Formula	Symmetry	Method	Remark	Pugh ratio (K/G)	Longitudinal elastic wave velocity (v$_{l}$) [km/s]	Transverse acoustic velocity [km/s]	Average speed of sound [km/s]	Debye temperature θ$_{D}$ [K]	Minimum lattice contribution to the thermal conductivity [W m⁻¹ K⁻¹]
C$_{4}$H$_{8}$N$_{2}$O	P2$_{1}$/c	r²SCAN+rVV10	-	2.12	4.22	2.27	2.54	383	1.3
RuTaTe$_{4}$	Pmn2$_{1}$	r²SCAN+rVV10	metallic, and in good metals electrons carry most of the heat	2.36	2.80	1.45	1.63	164	0.36